Computed values

With r2SCAN+rVV10, we obtain for AgSb2F12 in P-1 an exfoliation energy of 17.0 meV/Å², an exfoliation energy of 28 meV/atom and a layer ionisation energy of 10.33 eV. Calculations on a Ta-on-Li antisite in lithiowodginite (Ta$_3$LiO$_8$) with r2SCAN with HSE06 band edges (remark: further charges may be stable) yield a zero phonon line (hole capture at charge +3) of 4.10 eV, a relaxation energy (hole capture at charge +3) of 0.67 eV, a mean phonon energy (hole capture at charge +3) of 85 meV, a lower bound on the Huang Rhys factor (hole capture at charge +3) of 7.9, a classical barrier to nonradiative capture (hole capture at charge +3) of 4.39 eV and an emission peak if radiative (hole capture at charge +3) of 3.43 eV. With r²SCAN, we obtain for monoclinic PtIr$_5$Rh$_4$ in C2/m a states at the Fermi level per eV per atom of its element (Rh 4d) of 1.13, a states at the Fermi level per eV per atom of its element (Ir 5d) of 0.92 and a states at the Fermi level per eV per atom of its element (Pt 5d) of 0.80. Calculations on tetragonal AlIr$_5$Mg$_2$B$_2$ in P4/mbm with r²SCAN yield a quadrupole coupling size (Al) of 3.99 MHz, a highest NQR line (Al) of 1.20 MHz, a field gradient Vzz (B) of 0.27 ×10²¹ V/m², a quadrupole coupling size (B) of 0.269 MHz and a highest NQR line (B) of 0.135 MHz. Calculations on Hf4CN3 in Pm-3m with PBEsol yield a lattice constant a of 4.528 Å, a density of 13.73 g/cm³ and a mean distance to the nearest neighbour of 2.264 Å. Calculations on tetragonal AlAuMg$_2$Se$_4$ in I$\bar{4}$2m with r2SCAN+rVV10 yield a volume of 24.9 Å³/atom. Calculations on tetragonal CoRu$_3$V$_4$ in P4/mmm with MACE-MPA-0 (machine-learned potential) yield an elastic constant C11 of 233.3 GPa, an elastic constant C12 of 249.6 GPa, an elastic constant C13 of 176.5 GPa, an elastic constant C33 of 305.1 GPa and an elastic constant C44 of 93.18 GPa. Calculations on 4H-copper in P6$_3$/mmc with r²SCAN yield a plasma energy (a) of 8.9 eV and a plasma energy (c) of 8.9 eV. In experiments on Cu (Fm-3m), the plasma energy is 9.04 eV (unscreened Drude value) and the plasma energy is 8.9 eV. Calculations on rhombohedral Sn$_2$TeAt$_2$ in R$\bar{3}$m (temperature: 300 K) with r2SCAN+rVV10 yield a median speed (heat carriers along the worst direction) of 0.68 km/s and a median lifetime (heat carriers along the worst direction) of 22 ps. Calculations on orthorhombic Rh$_2$CoMn$_3$As$_3$ in Amm2 with r²SCAN yield an electrons per atom (filled shells, As 4s) of 1.6, a band centre from the Fermi level (filled shells, As 4s) of -12.71 eV, an electrons per atom (filled shells, As 4p) of 3.9 and a band centre from the Fermi level (filled shells, As 4p) of -5.05 eV. With r²SCAN, we obtain for tetragonal Sn$_2$MgSc in P4/mmm a wavelength (dip in reflectance) of 410 nm and a reflectance (dip in reflectance) of 51 %. Calculations on hexagonal AgCuSr$_2$Sb$_2$ in P$\bar{6}$m2 with HSE06 yield a calculated band gap of 0.41 eV.